With HSE06+D3, we obtain for a nanosheet of NbS₂Br₂ (C2/m, monoclinic) (1 layer thick) an energy of cleavage of 0.19 J/m^2.